Compound, Symmetry, Functional, Electron occupation of the 6d subshell per plutonium atom, "Plutonium 6d band centre (filled states only, Fermi level at zero) [eV]", Electron occupation of the 5f subshell per plutonium atom, "Plutonium 5f band centre (filled states only, Fermi level at zero) [eV]", Electron occupation of the 4d subshell per rhodium atom, "Rhodium 4d band centre (filled states only, Fermi level at zero) [eV]"
PuRh2, Fd-3m, DFT (r2SCAN), 2.4, -2.84, 5.3, -1.24, 8.2, -2.65